When cubic SiC2N4 in Pn-3m, #224 is calculated with r2SCAN+rVV10, the volume of the conventional unit cell (Z = 2) is 292.7 Å³ and the volume per atom is 20.91 Å³.
When hexagonal BaSn3 in P63/mmc, #194 is calculated with GGA-PBE, the volume of the conventional unit cell (Z = 2) is 259.4 Å³.
We ran HSE on tetragonal Sr4SbPBr2 in I-4m2, #119 and found that its volume of the conventional unit cell (16 atoms) is 552.0 Å³.
When tetragonal PtPdMn2 in P4mm, #99 is calculated with GGA-PBE (remark: not the ground state; doubtful), the volume of the conventional unit cell (4 atoms) is 57.02 Å³ and the volume per atom is 14.26 Å³.
We ran EAM (force field) on rhombohedral CoAl5 in R-3c, #167 and found that its volume of the conventional unit cell (hexagonal axes, Z = 6) is 565.9 Å³ and its volume per atom is 15.72 Å³.
When rhombohedral TiAsPSe6 in R3, #146 is calculated with r²SCAN, the volume of the conventional unit cell (hexagonal axes, Z = 3) is 770.9 Å³ and the volume per atom is 28.55 Å³.
When orthorhombic Cu2CdVS2Se2 in Fmm2, #42 is calculated with GGA-PBEsol, the volume of the conventional unit cell (32 atoms) is 655.4 Å³ and the volume per atom is 20.48 Å³.
When zinc-blende CdTe in F-43m is calculated with SCAN, the volume of the conventional unit cell (Z = 4) is 275.7 Å³ and the volume per atom is 34.46 Å³.
We ran PBE+D3(BJ) on trigonal bismuth monotelluride (BiTe) in P-3m1, #164 and found that its volume of the conventional unit cell is 404.1 Å³, its number of formula units Z is 6 and its volume per atom is 33.67 Å³.
When Au5CuSn2 in Pmm2 is calculated with PET-OMat-S (machine-learned potential) (remark: doubtful: it relaxed to a cell whose proportions differ from the given one's by over 8%), the volume of the conventional unit cell (Z = 1) is 156.2 Å³.
When cubic CsKTe in F-43m, #216 is calculated with AFQMC, the volume of the conventional unit cell is 625.4 Å³ and the number of atoms in the cell is 12.
When α-gallium(III) oxide in R-3c, #167 is calculated with MACE-MPA-0+D3(BJ) (machine-learned potential), the volume of the conventional unit cell (hexagonal axes) is 293.6 Å³, the number of formula units Z is 6 and the volume per atom is 9.786 Å³.
When rhombohedral vanadium diboride (VB2) in R-3m, #166 is calculated with r2SCAN+rVV10, the volume of the conventional unit cell (hexagonal axes, Z = 3) is 79.09 Å³.
When Mg2SSe in R3m is calculated with PW91, the volume of the conventional unit cell (hexagonal axes, 12 atoms) is 305.4 Å³.
We ran GGA-PBEsol on FeCoPt4Ni4 in P4mm and found that its volume of the conventional unit cell is 125.1 Å³ and its number of atoms in the cell is 10.
When tetragonal Pt5PbP in P4/mmm, #123 is calculated with PET-OMat-S (machine-learned potential), the volume of the conventional unit cell is 117.7 Å³ and the number of formula units Z is 1.
We ran revPBE+D3 on high-temperature monoclinic Bi2MoO6 (remark: D3 may have made this false) and found that its volume of the conventional unit cell is 2180 Å³ and its number of formula units Z is 16.
When monoclinic Na2AuP in C2/c, #15 is calculated with HSE, the volume of the conventional unit cell (16 atoms) is 383.8 Å³ and the volume per atom is 23.99 Å³.
We ran r²SCAN on tetragonal Sc4Hf2TlIn in P4/mmm, #123 and found that its volume of the conventional unit cell (16 atoms) is 366.6 Å³.
We ran r²SCAN on BaSi2 in P63/mmc and found that its volume of the conventional unit cell (6 atoms) is 151.6 Å³ and its volume per atom is 25.27 Å³.
When tetragonal cadmium(II) fluoride (CdF2) in P42/mnm, #136 is calculated with PET-MAD-S 1.6 (machine-learned potential), the volume of the conventional unit cell is 91.37 Å³ and the number of atoms in the cell is 6.
We ran r²SCAN on tetragonal Sc3FeCo2 in P4/mmm, #123 and found that its volume of the conventional unit cell (Z = 1) is 96.78 Å³.
We ran LDA on MgPO3 in R-3 and found that its volume of the conventional unit cell (hexagonal axes) is 275.9 Å³ and its number of atoms in the cell is 30.
We ran r²SCAN on cubic NbFe4Zn in F-43m, #216 and found that its volume of the conventional unit cell is 308.9 Å³ and its number of formula units Z is 4.
We ran GGA-PBEsol on orthorhombic ordered PdGe0.5Si0.5 in C222, #21 and found that its volume of the conventional unit cell (8 atoms) is 120.8 Å³ and its volume per atom is 15.10 Å³.
When tetragonal Ni5AlAs in P4/mmm, #123 is calculated with SevenNet-l3i5 (machine-learned potential), the volume of the conventional unit cell (Z = 1) is 86.17 Å³ and the volume per atom is 12.31 Å³.
When rhombohedral LaPdCuGa in R3m, #160 is calculated with HSE, the volume of the conventional unit cell (hexagonal axes, Z = 3) is 246.2 Å³ and the volume per atom is 20.51 Å³.
When orthorhombic SiSeS in Ima2, #46 is calculated with r2SCAN+D4, the volume of the conventional unit cell (12 atoms) is 321.8 Å³.
When KCu3RuSe4 in P2 is calculated with r²SCAN, the volume of the conventional unit cell (Z = 1) is 219.4 Å³ and the volume per atom is 24.38 Å³.
We ran MACE-MPA-0 (machine-learned potential) on RuIn2 in P4/mmm and found that its volume of the conventional unit cell (Z = 1) is 64.88 Å³.
We ran r²SCAN on orthorhombic Hf3Rh4Cu in Pmmm, #47 and found that its volume of the conventional unit cell (Z = 1) is 127.7 Å³.
We ran r²SCAN on Pd6Pt2Sb in Immm and found that its volume of the conventional unit cell (18 atoms) is 288.7 Å³.